compound  symmetry  method  remark  result
tetragonal Ag2ZnSiO4  I-4  r2SCAN  signs depend on the cell's orientation  electro-optic coefficient r63 6.11 pm/V; electro-optic coefficient r41 4.10 pm/V; electro-optic coefficient r13 -0.50 pm/V; electro-optic coefficient r51 0.31 pm/V
monoclinic BiAsN  Cm  r2SCAN and r2SCAN+rVV10  signs depend on the cell's orientation  electro-optic coefficient r21 6.21 pm/V; electro-optic coefficient r62 6.12 pm/V; electro-optic coefficient r11 -6.03 pm/V; electro-optic coefficient r31 -3.38 pm/V; electro-optic coefficient r53 -1.10 pm/V; electro-optic coefficient r33 -0.58 pm/V
monoclinic TaO(PO4)  Cc  r2SCAN  signs depend on the cell's orientation  electro-optic coefficient r33 74.8 pm/V; electro-optic coefficient r31 41.2 pm/V; electro-optic coefficient r53 34.8 pm/V; electro-optic coefficient r13 32.3 pm/V; electro-optic coefficient r51 20.6 pm/V; electro-optic coefficient r11 19.8 pm/V
ZnInGaTe3S  P1  r2SCAN and r2SCAN+rVV10  signs depend on the cell's orientation  electro-optic coefficient r42 0.31 pm/V; electro-optic coefficient r33 -0.30 pm/V; electro-optic coefficient r23 -0.22 pm/V; electro-optic coefficient r12 -0.19 pm/V; electro-optic coefficient r61 -0.19 pm/V; electro-optic coefficient r13 -0.12 pm/V